First-principles data

At the DFT (PBEsol) level, Co5Al3 (Cmmm) shows a density of states within about 0.2 eV of the Fermi level of 1.067 states/eV per atom, a spin polarisation near the Fermi level of -43.27 %, a largest spin moment on one atom of 1.568 μB, a magnetocrystalline anisotropy (positive for an easy axis) of 0.026 meV/atom, a magnetocrystalline anisotropy per volume (positive for an easy axis) of 0.375 MJ/m³ and an orbital moment of the most magnetic element of 0.039 μB.

At the HSE06 hybrid DFT level, CaAg2 (Imma) shows a density of states within about 0.2 eV of the Fermi level of 0.325 states/eV per atom.